First-principles data

Au1 Br5 Fe1 (C2/c, #15) | r²SCAN+U+rVV10 | theoretical electronic band gap 0.00 eV